[r²SCAN+rVV10 with HSE06 band edges] vertical MgAl2S4/PtTeSe heterostructure of monolayers (remark: this method failed a lab check: barrier for holes): hole barrier from the lower sheet into the upper = 0.347 eV